## GaAl2N3 (Cm), interstitial Al, in the growth that favours it most
r2SCAN with HSE06 band edges results
remark: further charges may be stable
formation energy at the VBM for charge state +3: -0.23 eV

## Mn2TbGe2 (#139)
DFT (r2SCAN) results
remark: 4f moments left out
normalized volume derivative of the magnetic moment, (V/M)(dM/dV): 0.69
modulus of hydrostatic compression: 85.8 GPa

## Cu2ZnSiS4 (Pc)
DFT (r2SCAN) results
remark: signs depend on the cell's orientation
ionic contribution to the Pockels coefficient r11: 0.79 pm/V
ionic contribution to the Pockels coefficient r23: 0.06 pm/V
ionic contribution to the Pockels coefficient r42: -0.12 pm/V
ionic contribution to the Pockels coefficient r13: 0.01 pm/V
ionic contribution to the Pockels coefficient r51: 0.06 pm/V
ionic contribution to the Pockels coefficient r21: -0.52 pm/V

## Zn4PtPd3 (#47)
DFT (r2SCAN) results
imaginary part of the interband dielectric function at 0.5 eV: 71
imaginary part of the interband dielectric function at 0.75 eV: 20
imaginary part of the interband dielectric function at 1 eV: 12
imaginary part of the interband dielectric function at 1.25 eV: 9.9
imaginary part of the interband dielectric function at 1.5 eV: 9.1
imaginary part of the interband dielectric function at 2 eV: 9.5